DFT-r2SCAN run on TlO [#166] finished: volume of the conventional unit cell (hexagonal axes, Z = 6) = 199.4 Å³